We ran r2SCAN meta-GGA on strontium zirconium oxide (SrZrO3) (R-3, No. 148) and found that its volume of the unit cell (hexagonal axes, Z = 6) is 449.7 Å³ and its volume per atom is 14.99 Å³.

We ran GGA-PBEsol on Pd4Ag5 (Immm) and found that its volume of the unit cell (Z = 2) is 281.1 Å³ and its volume per atom is 15.62 Å³.

When Y2Pt10AlGa3 intermetallic (Amm2, No. 38) is calculated with GGA-PBEsol, the volume of the unit cell (32 atoms) is 500.3 Å³.

When Ba2BiInS5 (Cmc21) is calculated with PET-MAD-S 1.6 (machine-learned potential), the volume of the unit cell is 1001 Å³ and the number of formula units Z is 4.

When Zr2TiCo3Cu6 (Cmmm) is calculated with GGA-PBEsol, the volume of the unit cell is 611.6 Å³, the number of atoms in the cell is 48 and the volume per atom is 12.74 Å³.

When AlH3 (R-3c) is calculated with r2SCAN0, the volume of the unit cell (hexagonal axes) is 196.3 Å³ and the number of atoms in the cell is 24.

We ran HSE06 hybrid DFT on Sr2P2O2Se3 (C2/m, No. 12) and found that its volume of the unit cell is 387.4 Å³ and its number of formula units Z is 2.

We ran r2SCAN+U on inverse spinel NiAl2O4 (P4_122, No. 91) and found that its volume of the unit cell (Z = 4) is 259.8 Å³.

When LiFeGeO4 (R3, No. 146) is calculated with HSE06 hybrid DFT, the volume of the unit cell (hexagonal axes) is 1619 Å³ and the number of atoms in the cell is 126.

We ran GGA-PBEsol on rock-salt InN (Fm-3m) and found that its volume of the unit cell is 99.94 Å³ and its number of atoms in the cell is 8.

When indium gallium nitride (InGa2N3) (Cmc2_1, No. 36) is calculated with r2SCAN meta-GGA, the volume of the unit cell is 302.6 Å³ and the number of atoms in the cell is 24.

When CdSnTe2 (P4/mmm) is calculated with PET-OMat-S (machine-learned potential), the volume of the unit cell is 123.1 Å³ and the number of atoms in the cell is 4.

We ran PBE+D3 on cadmium zinc selenide (CdZnSe2) (P-4m2, No. 115) and found that its volume of the unit cell is 103.1 Å³ and its number of atoms in the cell is 4.

When potassium zinc titanium selenide (K2ZnTiSe4) (P2_1, No. 4) is calculated with r2SCAN+rVV10, the volume of the unit cell is 468.2 Å³, the number of atoms in the cell is 16 and the volume per atom is 29.26 Å³.

When zirconium titanium nitride (ZrTiN2) (P4/mmm, No. 123) is calculated with GGA-PBEsol, the volume of the unit cell is 42.83 Å³ and the number of atoms in the cell is 4.

We ran PBE0 on vanadium oxide (V2O5) (Pmmn, No. 59) and found that its volume of the unit cell (Z = 2) is 192.9 Å³.

When Co2OsGe4 (I41/a) is calculated with r2SCAN meta-GGA, the volume of the unit cell is 400.7 Å³, the number of formula units Z is 4 and the volume per atom is 14.31 Å³.

We ran GGA-PBEsol on lithium gold chloride (Li3AuCl4) (R3m, No. 160) and found that its volume of the unit cell (hexagonal axes, 24 atoms) is 507.6 Å³.

When Fe6GeSi (P4/mmm) is calculated with r2SCAN meta-GGA, the volume of the unit cell is 93.12 Å³ and the number of formula units Z is 1.

We ran r2SCAN+rVV10 on Ge2SSe (I-42d, No. 122) and found that its volume of the unit cell is 395.1 Å³, its number of formula units Z is 4 and its volume per atom is 24.70 Å³.

We ran GGA-PBEsol on iridium phosphide (IrP) (Pnma, No. 62) and found that its volume of the unit cell (8 atoms) is 113.5 Å³.

We ran PBE+U on ZnMoO4 (P-1) and found that its volume of the unit cell is 549.7 Å³ and its number of formula units Z is 6.

We ran GGA-PBE on PtCuAl2 intermetallic (P4mm, No. 99) and found that its volume of the unit cell (Z = 1) is 58.43 Å³ and its volume per atom is 14.61 Å³.

When barium cobalt germanide (BaCo2Ge2) (I4/mmm, No. 139) is calculated with r2SCAN meta-GGA, the volume of the unit cell is 201.8 Å³, the number of atoms in the cell is 10 and the volume per atom is 20.18 Å³.